DFT results

the Sr-Pb compound SrPb (Cmcm, orthorhombic) was studied in DFT (r2SCAN), where its real part ε$_{1}$ of the complex permittivity for 633 nm light equals 13 and its imaginary part of the dielectric function at 633 nm equals 22.
the nickel ruthenium phosphide NiRu$_{4}$P$_{3}$ (P6$_{3}$mc, hexagonal) was studied in DFT (r2SCAN), where its real part ε$_{1}$ of the complex permittivity for 633 nm light equals 3.0 and its imaginary part of the dielectric function at 633 nm equals 17.
the nickel iridium boride NiIr$_{3}$B$_{3}$ (R$\bar{3}$, rhombohedral) was studied in DFT (r2SCAN), where its real part ε$_{1}$ of the complex permittivity for 633 nm light equals -0.08 and its imaginary part of the dielectric function at 633 nm equals 20.
Within DFT (r2SCAN), the Ti-Co-Ga compound Ti$_{2}$Co$_{4}$Ga$_{3}$ (P$\bar{3}$m1, trigonal) is found to have a real part ε$_{1}$ of the complex permittivity for 633 nm light of 21 and an imaginary part of the dielectric function at 633 nm of 23.